Computed values

[the relaxation of a second structure type (r²SCAN)] CdSiP2 [I-42d]: ΔE_g (DFT) for the transition to the α-NaFeO2-type phase = -1.61 eV, volumetric change ΔV/V on adopting the α-NaFeO2 structure type = -18.2 %